Calculated properties

With r2SCAN, we obtain for CoNi4 in R-3m, No. 166 a vibrational entropy (50 K) of 5.5 J/(mol K), a vibrational entropy (100 K) of 32.5 J/(mol K), a vibrational entropy (200 K) of 91.5 J/(mol K), a vibrational entropy (298 K) of 135.5 J/(mol K), a vibrational entropy (600 K) of 218.5 J/(mol K) and a vibrational entropy (1000 K) of 281.5 J/(mol K).